Calculated properties

ordered MnCoNiIn₀.₅Ga₀.₅ (#115); r²SCAN (remark: metallic, and in good metals electrons carry most of the heat); bulk over shear modulus: 1.86; longitudinal sound speed: 5.62 km/s; transverse sound speed: 3.14 km/s; mean sound speed: 3.50 km/s; Debye temperature: 446 K; minimum lattice thermal conductivity: 1.2 W/(m K)
SrTiN₂ (#129), at T = 300 K; r²SCAN; frequency below which heat is carried (50%): 86 cm-1; frequency below which heat is carried (90%): 422 cm-1
Na2PbTeO6 (Pnn2); r²SCAN; formation energy: -1.40 eV per atom
Cs₄Sn₃PbSb₄ (#156), -2.4% (101̄0) biaxial strain, out-of-plane dimension fixed; SevenNet-0 (machine-learned potential); lowest optical phonon at the zone centre (negative if imaginary): 18.81 cm⁻¹
FeTi₆SbO₁₆ (#3); r2SCAN+U (remark: the magnetic order is undecided); largest atomic moment: 3.95 μB; magnetisation: 0.23 T; lead of parallel spins over the best other order: 0.0 meV per magnetic atom
HfTi₂InN (#123); r²SCAN; log moment slope with log volume: 3.53; hydrostatic bulk modulus: 156 GPa
ordered TiGe₁.₅Si₀.₅ (#51); r²SCAN; reflectance (450 nm): 53 %; reflectance (550 nm): 52 %; reflectance (633 nm): 53 %; reflectance (650 nm): 53 %
BaCa₂P₂ (#164), (0001)-oriented surface, Ca termination above P, from the bulk band edges; r2SCAN+rVV10; surface electron affinity: 1.42 eV
MgSc2Zn (Fm-3m); HSE06; density of states within about 0.2 eV of the Fermi level: 0.700 states/eV per atom; mean Fermi velocity: 3.413 10⁵ m/s; shear modulus (Hill average): 39.96 GPa; Young's modulus (Hill average): 98.82 GPa; elastic constant C11: 87.67 GPa; elastic constant C12: 49.95 GPa
AlB₂As₃ (#119), at 2.5 gigapascals; PET-OMat-S (machine-learned potential); volume: 16.5 Å³ per atom
ordered Hg₀.₇₅Cd₀.₂₅S (#121), Cd vacancy, in the growth regime where the defect forms most readily; r2SCAN+rVV10 with HSE06 band edges (remark: further charges may be stable); formation energy with Fermi level at valence band top (charge +4): -0.17 eV; formation energy with Fermi level at valence band top (charge +3): 0.34 eV; formation energy with Fermi level at valence band top (charge +2): 0.37 eV; formation energy with Fermi level at valence band top (charge 0): 1.44 eV; formation energy with Fermi level at valence band top (charge -2): 2.72 eV
AgH₃F₆ (#2); r2SCAN+rVV10; mean Bader basin volume (Ag): 13.2 Å³; mean Bader basin volume (H): 1.0 Å³; mean Bader basin volume (F): 14.9 Å³